DFT results

At the r2SCANh level, GaZn₂PN₄ [Pc] shows a total spin moment of 0.00 μB/formula unit.
At the r²SCAN level, Cu₂YCeO₂Te₂ [P4mm] shows a total spin moment of 0.00 μB/formula unit.
According to r2SCAN+U, Fe₁₁O₁₂ [P1̄] has a total spin moment of 0.00 μB/formula unit.
According to r2SCAN+rVV10, SnIn₂ZnN₄ [Pc] has a total spin moment of 0.00 μB/formula unit.